Calculated properties

Mn6Fe3Co2Ni [Cm] was studied in MACE-MPA-0 (machine-learned potential), where its cell volume equals 255.4 Å³ and its number of formula units Z equals 2.
Within r2SCAN, Ca5La3S8 (calcium lanthanum sulfide) [R-3m, #166] is found to have a unit cell volume (hexagonal axes) of 1153 Å³ and a number of atoms in the cell of 48.
Within LDA, CdHgZn4Se6 (cadmium mercury zinc selenide) [P3m1, #156] is found to have a volume of the unit cell of 288.3 Å³ and a number of atoms in the cell of 12.
FeMo2Ni2 intermetallic [C2/m, #12] was studied in PBE (remark: not the ground state), where its cell volume V equals 128.2 Å³ and its number of formula units Z equals 2.
Within HSE06, W4Nb3Mo intermetallic [Cm, #8] is found to have a cell volume V (Z = 2) of 261.5 Å³.
Co3S4 [P-3m1] was studied in r2SCAN, where its unit cell volume (7 atoms) equals 119.8 Å³.
Sr4Mg2Sb3As [Cm] was studied in PET-MAD-S 1.6 (machine-learned potential), where its volume of the unit cell equals 656.8 Å³ and its number of formula units Z equals 2.
Within PBEsol, TiTaAl2 intermetallic [I4/mmm, #139] is found to have a unit cell volume (Z = 2) of 127.8 Å³.
Within rigid-ion Morse (force field), Ca2MgO3 (calcium magnesium oxide) [Immm, #71] is found to have a unit-cell volume (12 atoms) of 148.0 Å³.
beta-quartz-type aluminum phosphate was studied in r2SCAN, where its unit cell volume equals 255.1 Å³ and its number of atoms in the cell equals 18.
Within r2SCAN, barium hexafluorosilicate (BaSiF6) [R-3m, #166] is found to have a cell volume (hexagonal axes) of 311.9 Å³, a number of formula units Z of 3 and a volume per atom of 13.00 Å³.
Within r2SCAN, ZrNbCN [P2_1/m, #11] is found to have a volume of the unit cell (8 atoms) of 94.05 Å³ and a volume per atom of 11.76 Å³.